First-principles data

β-hafnium molybdate [No. 15], fluorine atom occupying an oxygen lattice site (F_O), Wyckoff position 8f (0.09, 0.11, 0.58), at the chemical potential limit most favorable to the defect by r²SCAN with HSE06 band edges (remark: further charges may be stable) => defect formation energy of the +1 charge state for EF at the valence band edge -2.23 eV, defect formation energy of the 0 charge state for EF at the valence band edge 1.22 eV
rhombohedral CaCs4Br6 [No. 167] by r²SCAN+rVV10 shifted to the HSE06 gap => n(E ⊥ c) at 589 nm 1.70, real part of the refractive index for E ∥ c at 589 nm 1.71
InV3O8 [P1] by r²SCAN+U => elastic constant C45 -0.7 GPa, elastic constant C46 0.2 GPa, elastic constant C56 -0.4 GPa
tetragonal InNiCo2 [No. 123] by DFT (PBEsol) => theoretical band gap 0.0 eV
gamma-GeSe [P63mc], holes by HSE06 + spin-orbit coupling => absolute Seebeck coefficient S(T = 600 K) at doping level N = 1e+18 cm⁻³ -96 uV/K, absolute Seebeck coefficient S(T = 600 K) at doping level N = 1e+19 cm⁻³ 51 uV/K, absolute Seebeck coefficient S(T = 600 K) at doping level N = 1e+20 cm⁻³ 129 uV/K
tetragonal CdMgSi2As4 [No. 82], lithium at an interstitial site (Li_i) by a hydrogen-like model (on r²SCAN's band mass) (remark: a hydrogen-like estimate) => DD-RSH-CAM donor transition level below the conduction band minimum 0.03 eV, min(ET − EV, EC − ET) for the deepest defect level in DD-RSH-CAM 0.03 eV
trigonal IrScMnO6 [No. 163] by r²SCAN+U => density 6.87 g/cm3
orthorhombic ReV2Si [No. 40] by DFT (r2SCAN) => optical absorption per unit volume of a small spherical particle in water between 400 and 700 nm 8.4 μm²/μm³, optical absorption per unit volume of a small spherical particle in water between 700 and 1350 nm 3.2 μm²/μm³